Calculations on Rb2TeS2F4 [C2/m, #12] with r2SCAN yield a unit cell volume (Z = 2) of 411.9 Å³.